Simulation summary

Q: What does GGA-PBEsol give for Mo<sub>4</sub>Ru<sub>3</sub>Al (Pmmm)?
A: The unit cell volume (8 atoms) is 117.1 Å³ and the volume per atom is 14.64 Å³.

Task: estimate the r²SCAN result for Ga<sub>4</sub>O<sub>3</sub> (P2<sub>1</sub>/c).
Answer: cell volume (Z = 8) 842.2 Å³

Q: What does r²SCAN give for LiMg<sub>2</sub>Pd (Fm-3m)?
A: The unit cell volume is 268.0 Å³, the number of formula units Z is 4 and the volume per atom is 16.75 Å³.

Task: estimate the r2SCAN+rVV10 result for B<sub>6</sub>PoO<sub>12</sub> (R-3).
Answer: unit-cell volume (hexagonal axes, Z = 3) 591.1 Å³ and volume per atom 10.37 Å³

Task: estimate the SCAN result for Al2NP (P3m1).
Answer: unit cell volume 59.52 Å³ and number of atoms in the cell 4

Q: What does r²SCAN give for UNbO5 (C2/m)?
A: The volume of the conventional unit cell is 446.0 Å³, the number of formula units Z is 4 and the volume per atom is 15.93 Å³.

Task: estimate the GGA-PBEsol result for LaNi<sub>2</sub>Ge<sub>2</sub> (I4/mmm).
Answer: cell volume V 168.8 Å³, number of atoms in the cell 10 and volume per atom 16.88 Å³

Q: What does rVV10 give for La4AsPBr4 (C2/m)?
A: The unit cell volume (20 atoms) is 647.1 Å³ and the volume per atom is 32.35 Å³.

Task: estimate the r2SCAN+D3 result for SrGa<sub>2</sub>Se<sub>4</sub> (Cccm).
Answer: cell volume V 742.6 Å³ and number of atoms in the cell 28

Task: estimate the r²SCAN result for Ti<sub>3</sub>N<sub>4</sub> (C2/m).
Answer: cell volume (Z = 2) 149.3 Å³

Q: What does r2SCAN+U give for Bi<sub>4</sub>FeAl<sub>3</sub>O<sub>12</sub> (R3c)?
A: The unit cell volume (hexagonal axes, Z = 6) is 1382 Å³ and the volume per atom is 11.52 Å³.

Task: estimate the PET-MAD-S 1.6 (machine-learned potential) result for ScTi<sub>3</sub>In<sub>3</sub> (P6<sub>3</sub>/m).
Answer: cell volume V (14 atoms) 280.1 Å³

Q: What does PET-OMat-S (machine-learned potential) give for CoRu (P4/mmm)?
A: The conventional cell volume (Z = 1) is 24.33 Å³.

Task: estimate the r²SCAN result for Be<sub>4</sub>O<sub>3</sub>(SeO<sub>4</sub>) (P1).
Answer: unit cell volume 244.1 Å³ and number of atoms in the cell 24

Task: estimate the r²SCAN result for Sc<sub>2</sub>MoN<sub>4</sub> (Fd-3m).
Answer: cell volume V 678.7 Å³ and number of formula units Z 8

Q: What does GGA-PBE give for Sc<sub>2</sub>Pt<sub>8</sub>GaSb (R3m)?
A: The cell volume (hexagonal axes) is 648.4 Å³, the number of formula units Z is 3 and the volume per atom is 18.01 Å³.

Q: What does MACE-MPA-0 (machine-learned potential) give for Cu<sub>2</sub>GaIn<sub>3</sub> (P-4m2)?
A: The volume of the unit cell is 124.2 Å³ and the number of formula units Z is 1.

Task: estimate the r2SCAN+rVV10 result for C<sub>10</sub>H<sub>14</sub>Cu<sub>2</sub>I<sub>2</sub>N<sub>4</sub>Se<sub>2</sub> (P2<sub>1</sub>/c).
Answer: cell volume V (Z = 2) 795.6 Å³

Task: estimate the r²SCAN result for Mg2AlGa3O8 (Cm).
Answer: conventional cell volume (28 atoms) 256.5 Å³ and volume per atom 9.160 Å³

Task: estimate the LDA result for B2 CoAl.
Answer: conventional cell volume (Z = 1) 21.78 Å³

Q: What does r2SCAN+D3(BJ) give for ordered In<sub>0.75</sub>Ga<sub>0.25</sub>Se<sub>0.5</sub>S<sub>0.5</sub> (R3m)?
A: The cell volume (hexagonal axes) is 639.9 Å³ and the number of atoms in the cell is 24.

Task: estimate the revPBE result for Fe<sub>3</sub>Al<sub>2</sub>Si<sub>4</sub> (Cmcm).
Answer: unit cell volume 456.1 Å³ and number of formula units Z 4

Q: What does GGA-PBEsol give for Pb<sub>3</sub>SiO (Pm-3m)?
A: The unit cell volume is 118.7 Å³, the number of formula units Z is 1 and the volume per atom is 23.74 Å³.

Task: estimate the r²SCAN result for ordered Si<sub>0.5</sub>Ge<sub>0.5</sub> (P-4m2).
Answer: unit cell volume 170.8 Å³ and number of atoms in the cell 8